KCo2O3 [P21] / r2SCAN+U+rVV10 / unit cell volume (12 atoms): 166.1 Å³
ScRuGa3 [Pm-3m] / r²SCAN / unit cell volume (Z = 3): 240.2 Å³
Y2Co3Ge [P63/mmc] / PET-OMat-S (machine-learned potential) / unit cell volume (12 atoms): 190.3 Å³
ordered InP0.5As0.5 [P3m1] / PET-MAD-S 1.6+D3(BJ) (machine-learned potential) / unit cell volume: 106.6 Å³ / number of atoms in the cell: 4
Fe3Pt2Co3 [P-4m2] / GGA-PBE / unit cell volume (Z = 1): 101.1 Å³ / volume per atom: 12.63 Å³
cinnabar-type mercury telluride / r2SCAN+rVV10 / unit cell volume (Z = 3): 185.0 Å³
ordered Ni2Ge1.5Si1.5 [P-6m2] / SevenNet-l3i5 (machine-learned potential) / unit cell volume (10 atoms): 139.1 Å³
Ba2ErVO6 [Fm-3m] / PBE+U / unit cell volume: 570.4 Å³ / number of formula units Z: 4
MgGa [C2/m] / r²SCAN / unit cell volume: 300.2 Å³ / number of atoms in the cell: 16
YNiC2 [Amm2] / HSE06+D3 / unit cell volume: 92.80 Å³ / number of atoms in the cell: 8
jalpaite (Ag3CuS2) / MS2 / unit cell volume: 843.4 Å³ / number of formula units Z: 8
LiCr4Ni3O12 [Im-3] / PBE+U / unit cell volume (Z = 2): 394.0 Å³
Rb2Pt3S4 [Fmmm] / r²SCAN / unit cell volume (36 atoms): 914.8 Å³
PdPtAuZn [I4/mmm] / r²SCAN / unit cell volume (Z = 4): 242.5 Å³
AgPdH3 [P63/mmc] / GGA-PBEsol / unit cell volume (10 atoms): 93.59 Å³
Ag2ZnGeTe4 [I-4] / optPBE-vdW / unit cell volume (16 atoms): 510.5 Å³
IrCu [Cmmm] / SevenNet-l3i5 (machine-learned potential) / unit cell volume (Z = 2): 55.57 Å³
InLaNb2O7 [I-4m2] / GGA-PBEsol / unit cell volume (Z = 2): 348.5 Å³
Pb2SnS3 [P-3m1] / GGA-PBEsol / unit cell volume (6 atoms): 150.1 Å³
NbNi3 [Fmmm] / LDA / unit cell volume: 184.7 Å³ / number of formula units Z: 4
magnesium sulfide (MgS) [P63mc] / GGA-PBEsol / unit cell volume (16 atoms): 360.8 Å³ / volume per atom: 22.55 Å³
Hg3BeTe4 [I-42m] / r2SCAN+rVV10 / unit cell volume: 497.4 Å³ / number of formula units Z: 2
La3Ni2Si2N3 [I4/mmm] / r²SCAN / unit cell volume (20 atoms): 318.8 Å³
BaSrCu2O8 [P1] / SevenNet-0 (machine-learned potential) (remark: doubtful: it relaxed to a cell whose proportions differ from the given one's by over 8%) / unit cell volume: 174.8 Å³ / number of formula units Z: 1